Crystal, Symmetry, Functional, Maximum acousto-optic figure of merit M2 for longitudinal waves [10⁻¹⁵ s³/kg], Maximum Brillouin figure of merit n⁷p²/(ρv) [10⁻⁹ m² s/kg], Pressure dependence of the mean index of refraction d⟨n⟩/dP [10⁻³ per GPa], max. stress optical coefficient (SOC) [per TPa]
Hf3GeO8, I-42m, r2SCAN meta-GGA, 0.68, 9.0, -0.16, 3.99